{"formula": "ZrSrO3", "sg": "Imma, No. 74", "xc": "rigid-ion Morse (force field)", "volume of the unit cell [Å³]": 282.0, "number of formula units Z": 4}
{"formula": "delta-SnAu", "sg": "P63/mmc", "xc": "hybrid DFT (HSE06)", "volume of the unit cell [Å³]": 92.11, "number of formula units Z": 2}
{"formula": "RbAuCl2", "sg": "I-42m", "xc": "r2SCAN+rVV10", "unit cell volume [Å³]": 462.1, "number of atoms in the cell": 16}
{"formula": "antiperovskite TlY3C", "sg": "Pm-3m, No. 221", "xc": "DFT (r2SCAN)", "unit cell volume [Å³]": 118.4, "number of formula units Z": 1}